DFT results

Sr2ZrO4 (space group Pbam, orthorhombic) | PET-MAD-S 1.6+D3(BJ) (machine-learned potential) | volume of the conventional unit cell 207.7 Å³ | number of atoms in the cell 14
AgCoO2 (silver cobalt oxide) (space group R-3m, rhombohedral) | DFT-r2SCAN | volume of the conventional unit cell (hexagonal axes, 12 atoms) 124.4 Å³
Na2TeO4 (sodium tellurate) (space group I4/mmm, tetragonal) | SevenNet-l3i5 (machine-learned potential) | volume of the conventional unit cell 189.7 Å³ | number of atoms in the cell 14
ilmenite-type calcium metaplumbate | DFT-PBEsol | conventional cell volume (hexagonal axes) 431.1 Å³ | number of atoms in the cell 30
TaV2W2 (space group R-3m, rhombohedral) | DFT-r2SCAN | conventional cell volume (hexagonal axes, 15 atoms) 229.3 Å³
TaC (space group F-43m) | DFT-PBEsol | unit cell volume 110.2 Å³ | number of atoms in the cell 8
Sn3CuO4 (space group Amm2) | rVV10 | volume of the unit cell (16 atoms) 292.3 Å³ | volume per atom 18.27 Å³
half-Heusler HfRhAs | PET-OMAD-S+D3(BJ) (machine-learned potential) | cell volume V (12 atoms) 211.7 Å³ | volume per atom 17.64 Å³
Na3PaPu2N6 (space group C2/m, monoclinic) | DFT-r2SCAN | cell volume V 359.5 Å³ | number of atoms in the cell 24
AgSbSe3 (space group Cmcm) | MACE-MPA-0 (machine-learned potential) | conventional cell volume (20 atoms) 509.4 Å³
ScNbSn (space group P4/nmm, tetragonal) | OFR2 | unit cell volume 127.3 Å³ | number of atoms in the cell 6 | volume per atom 21.22 Å³
Fe3Co2Ni (space group P2/m, monoclinic) | HSE03 (remark: doubtful: the cell isn't fully relaxed) | unit cell volume 71.76 Å³ | number of formula units Z 1
Al2B3N5 (space group I-4m2) | DFT-HSE06 | conventional cell volume (Z = 2) 149.7 Å³ | volume per atom 7.486 Å³
Zn2Cd4SeTe5 (space group P3m1, trigonal) | DFT-HSE06 | cell volume (12 atoms) 385.1 Å³
MgYPd2 (space group Fm-3m, cubic) | PET-OMAD-S (machine-learned potential) | volume of the conventional unit cell (16 atoms) 294.7 Å³ | volume per atom 18.42 Å³
ScInTe3 (space group Cmc21) | r2SCAN+D3(BJ) | cell volume V (20 atoms) 661.4 Å³ | volume per atom 33.07 Å³
EuGa2H8 (space group C2/m, monoclinic) | DFT-r2SCAN | unit cell volume 272.1 Å³ | number of formula units Z 2
tetragonal barium peroxide | vdW-DF2 | cell volume V 109.6 Å³ | number of formula units Z 2
Cr3Rh5 (space group Amm2) | r2SCAN+rVV10 | unit cell volume 216.3 Å³ | number of atoms in the cell 16
ScIn2GaN4 (space group P3m1) | MS0 | unit cell volume 115.2 Å³ | number of formula units Z 1
NiTi2N3 (space group C2/m, monoclinic) | DFT-r2SCAN | volume of the unit cell 257.3 Å³ | number of formula units Z 4 | volume per atom 10.72 Å³
ordered In0.5Ga1.5O3 (space group C2/c, monoclinic) | DFT-r2SCAN | conventional cell volume 455.6 Å³ | number of atoms in the cell 40
B2 MgAg (space group Pm-3m, cubic) | DFT-r2SCAN | conventional cell volume (Z = 1) 35.90 Å³
Hf4MoGe3 (space group I4/mcm, tetragonal) | DFT-PBEsol | cell volume (Z = 4) 560.6 Å³